Simulation summary

PBEsol predicts that NiCuAl3 [P3m1] has a unit cell volume of 69.81 Å³ and a number of atoms in the cell of 5.
PBEsol predicts that wurtzite GaN [P63mc] has a volume of the conventional unit cell (Z = 2) of 45.51 Å³.
r2SCAN gives Pt2B [Pnnm] a unit cell volume (6 atoms) of 78.54 Å³.
PBEsol gives Sc2SSe2 [C2/m] a unit-cell volume (20 atoms) of 443.2 Å³.
r2SCAN+rVV10 gives Cs2TlTcCl6 [Fm-3m] a volume of the unit cell (40 atoms) of 1235 Å³.
PBEsol predicts that Hg3SSe2 [P3m1] has a unit cell volume (12 atoms) of 334.1 Å³.
PBEsol predicts that Sn2GeSiO8 [P2/m] has a unit cell volume of 124.2 Å³ and a number of formula units Z of 1.
PBEsol predicts that Hf2ZrTiPd4Ge8 [I4mm] has a unit-cell volume of 524.6 Å³ and a number of formula units Z of 2.
r2SCAN predicts that ordered IrGe0.25Si0.75 [Pm] has a unit-cell volume of 116.1 Å³, a number of atoms in the cell of 8 and a volume per atom of 14.51 Å³.
HSE06 gives LaMgAsO [P4/nmm] a volume of the unit cell (8 atoms) of 162.9 Å³.
mBEEF gives KLiTe [P4/nmm] a volume of the conventional unit cell of 178.0 Å³ and a number of atoms in the cell of 6.
r2SCAN predicts that CuAg2Zn3 [P-3m1] has a volume of the unit cell of 87.36 Å³, a number of atoms in the cell of 6 and a volume per atom of 14.56 Å³.